Simulation summary

1. orthorhombic SnNbTi2N [Cmcm]: r²SCAN (ρλ)_max (worst transport axis) 20.6 ×10⁻¹⁶ Ω m²